{"formula": "V4WMn5", "sg": "P4/mmm", "xc": "r2SCAN", "dip position in the reflection spectrum [nm]": 480, "reflectivity at the dip [%]": 47}
{"formula": "BaPdZnAl", "sg": "R3m", "xc": "r2SCAN", "dip position in the reflection spectrum [nm]": 410, "reflectivity at the dip [%]": 21}
{"formula": "Au4SnP10", "sg": "R3m", "xc": "r2SCAN", "dip position in the reflection spectrum [nm]": 670, "reflectivity at the dip [%]": 40}
{"formula": "Sc4Rh2CuAg", "sg": "R-3m", "xc": "r2SCAN", "dip position in the reflection spectrum [nm]": 480, "reflectivity at the dip [%]": 30}
{"formula": "La2PdAgAs2O2", "sg": "P-4m2", "xc": "r2SCAN", "dip position in the reflection spectrum [nm]": 720, "reflectivity at the dip [%]": 12}
{"formula": "CaCo2Ga2B", "sg": "P4/mmm", "xc": "r2SCAN", "dip position in the reflection spectrum [nm]": 490, "reflectivity at the dip [%]": 32}
{"formula": "Ti3MoRh2", "sg": "P4/mmm", "xc": "r2SCAN", "dip position in the reflection spectrum [nm]": 430, "reflectivity at the dip [%]": 48}
{"formula": "V3Cr2Fe", "sg": "P4/mmm", "xc": "r2SCAN", "dip position in the reflection spectrum [nm]": 570, "reflectivity at the dip [%]": 52}